First-principles data

Immm CsO (010) with a P$\bar{3}$m1 BaMg$_2$Bi$_2$ (0001) overlayer, fit 2 by r2SCAN+rVV10 with HSE06 band edges → valence offset (film less substrate) 1.73 eV, conduction offset (film less substrate) -0.931 eV
TaRhAl (space group Imma) by r²SCAN (remark: without LO-TO splitting) → highest zone-center phonon frequency 521 cm-1
MgN6 (space group Fddd) by HISS (remark: doubtful: it relaxed to a cell whose proportions differ from the given one's by over 8%) → calculated band gap 6.26 eV
C$_8$H$_6$N$_2$O (space group P2$_1$/c) by r2SCAN+rVV10 → mean Bader basin volume (C) 9.7 Å³, mean Bader basin volume (H) 5.6 Å³, mean Bader basin volume (O) 18.1 Å³, mean Bader basin volume (N) 14.4 Å³
K2O4RbV (space group #121) by r²SCAN → hole mass (in the ab plane) 4.8 m_e
beta-Ga2O3 (space group C2/m), Ga vacancy by PBE0 (remark: v_Ga(+1) can rearrange into a lower defect; the host may rearrange around v_Ga(+1); v_Ga can rearrange into a lower defect) → metastable transition level above valence band (+1/0) 2.08 eV
BaZrTe$_3$ (space group Pnma) by r2SCAN+rVV10 → electron density of states mass 1.0 m_e, effective density of conduction states at 300 K 2.6e+19 per cm³, distance to the next conduction band 0.00 eV, hole mass 0.60 m_e, hole density of states mass 1.2 m_e, effective density of valence states at 300 K 3.5e+19 per cm³
Hf$_2$FeNiBi$_2$ (space group I$\bar{4}$2d) by r²SCAN → rms displacement at 298 K (Hf, c) 0.067 Å, rms displacement at 298 K (Hf, perpendicular to c) 0.067 Å, rms displacement at 298 K (Fe, c) 0.065 Å, rms displacement at 298 K (Fe, perpendicular to c) 0.065 Å, rms displacement at 298 K (Ni, c) 0.071 Å, rms displacement at 298 K (Ni, perpendicular to c) 0.070 Å